Simulation summary

Task: estimate the HSE06 with spin–orbit coupling result for SrMg2Bi2 (space group P-3m1).
Answer: S_undoped(300 K) -603 μV K⁻¹, S_undoped(600 K) -204 μV K⁻¹ and S_undoped(900 K) -120 μV K⁻¹

Q: What does r2SCAN with spin–orbit coupling give for Pb(SeO3)2 (space group P21/c)?
A: The S_undoped(900 K) is -782 μV K⁻¹.

Task: estimate the HSE06 with spin–orbit coupling result for Cd2P3I (space group C2/c).
Answer: S_undoped(900 K) -558 μV K⁻¹

Q: What does HSE06 with spin–orbit coupling give for Ta2Co2AlSb (space group I-42d)?
A: The S_undoped(900 K) is -245 μV K⁻¹.

Task: estimate the r2SCAN with spin–orbit coupling result for K2Ni3S4 (space group Fddd) (remark: The undoped crystal's own electrons and holes change the coefficient by 10 μV/K or more up to 10¹⁸ per cm³ at 600 K and up to 10¹⁹ at 900 K, and the second set's often at heavier doping and lower temperature too. Those values, of which some even have their sign reversed, hang on the gap, and on giving electrons and holes the same relaxation time. r2SCAN usually makes a gap too narrow. HSE06 gives these bands a gap of 2.20 eV).
Answer: S_undoped(600 K) -405 μV K⁻¹ and S_undoped(900 K) -345 μV K⁻¹

Q: What does r2SCAN with spin–orbit coupling give for Ag2CdSnSe2S2 (space group Fmm2) (remark: The undoped crystal's own electrons and holes change the coefficient by 10 μV/K or more up to 10¹⁹ per cm³ at 600 K and up to 10²⁰ at 900 K, and the second set's often at heavier doping and lower temperature too. Those values, of which some even have their sign reversed, hang on the gap, and on giving electrons and holes the same relaxation time. r2SCAN usually makes a gap too narrow. HSE06 gives these bands a gap of 0.91 eV)?
A: The Seebeck tensor component S_cc at room temperature without doping is -454 μV K⁻¹, the Seebeck tensor component S_cc at 600 K without doping is -247 μV K⁻¹ and the Seebeck tensor component S_cc at 900 K without doping is -181 μV K⁻¹.

Q: What does r2SCAN with spin–orbit coupling give for Na2C6O4Br2·4H2O (space group P-1)?
A: The undoped thermopower at 900 K with ∇T along the direction of best electrical conduction is 940 μV K⁻¹, the Seebeck coefficient α without doping (second most conductive axis, T = 900 K) is 535 μV K⁻¹ and the S (undoped, third-best conducting axis, 900 K) is -830 μV K⁻¹.

Q: What does r2SCAN with spin–orbit coupling give for beta1-NiZn (remark: The undoped crystal's own electrons and holes change the coefficient by 10 μV/K or more up to 10²¹ per cm³ at 300 K, up to 10²¹ at 600 K and up to 10²¹ at 900 K, and the second set's often at heavier doping and lower temperature too. Those values, of which some even have their sign reversed, hang on the overlap, and on giving electrons and holes the same relaxation time)?
A: The S_undoped(300 K) is -3 μV K⁻¹, the S_undoped(600 K) is -7 μV K⁻¹ and the S_undoped(900 K) is -10 μV K⁻¹.